Compound, Symmetry, Method, Remark, Result
SnSeS, P21/m, r2SCAN+rVV10, -, total spin moment 0.00 μB/formula unit
Mn2SiO4, Pnma, r2SCAN meta-GGA, in its own antiferromagnetic order, total spin moment 0.00 μB per formula unit
Zr3TiFe2As3, Amm2, HSE06 hybrid DFT, another spin order may be lower, net moment 5.48 μB/formula unit
NbVO4, I41/a, r2SCAN+rVV10, -, total magnetic moment 2.00 μB/formula unit
CoPt3, P4/mmm, mTASK, -, total spin moment 3.32 μB/formula unit
Ca2V(PO4)(P2O7), P21/c, r2SCAN+U, -, net moment 2.00 μB/formula unit
Gd2Zr3Ge3, Amm2, PBE+U, another spin order may be lower, total spin moment per formula unit 14.86 μB
SbN2F7, Cm, r2SCAN+D4, -, magnetic moment 0.00 μB per formula unit